Compound & Symmetry & Theory & Remark & Result \\
\hline
Al2TeSe4 & I4/m & DFT-PBEsol & - & unit cell volume 351.2 Å³; number of atoms in the cell 14; volume per atom 25.09 Å³ \\
Rh3Ga2Al2 & R-3m & PET-OMat-S (machine-learned potential) & - & cell volume V (hexagonal axes, Z = 3) 317.8 Å³ \\
K2NiP2 & Cmcm & DFT (r2SCAN) & - & unit cell volume (Z = 4) 488.0 Å³ \\
SnGeSi4O12 & C222 & MACE-MPA-0 (machine-learned potential) & - & cell volume V 563.3 Å³; number of atoms in the cell 36 \\
AgPd(IO3)3 & P-1 & revTPSS & it relaxed far from the starting structure & conventional cell volume (28 atoms) 460.9 Å³ \\
Sb2Se2S & R3m & r2SCAN+rVV10 & - & unit cell volume (hexagonal axes) 393.3 Å³; number of atoms in the cell 15 \\
GeZrO3 & R3m & vdW-DF-cx & - & volume of the unit cell (hexagonal axes) 214.9 Å³; number of formula units Z 3; volume per atom 14.33 Å³ \\
Nb2Cu5Al & Pmmm & DFT-PBEsol & - & cell volume V 109.6 Å³; number of atoms in the cell 8 \\
tetragonal barium titanate & - & PET-OMAD-S (machine-learned potential) & - & unit-cell volume 63.67 Å³; number of atoms in the cell 5 \\
Ba3Au8 & Immm & DFT (r2SCAN) & - & conventional cell volume 588.9 Å³; number of atoms in the cell 22 \\
K3Sc3Te5Se & Cm & TM & - & unit cell volume 735.9 Å³; number of atoms in the cell 24 \\
BaYS2 & P63/mmc & DFT (r2SCAN) & - & cell volume 207.3 Å³; number of formula units Z 2; volume per atom 25.91 Å³ \\
CsAgPdCl6 & F-43m & DFT (r2SCAN) & - & cell volume 1002 Å³; number of formula units Z 4 \\
WGe & P4/nmm & vdW-DF3-opt2 & - & unit cell volume (4 atoms) 61.11 Å³ \\
Ge2Sc2Te5 & Cm & DFT-PBE & - & unit cell volume 530.4 Å³; number of formula units Z 2 \\
YZr2Pt2CuSb4 & Cc & DFT (r2SCAN) & - & unit-cell volume (Z = 4) 853.2 Å³; volume per atom 21.33 Å³ \\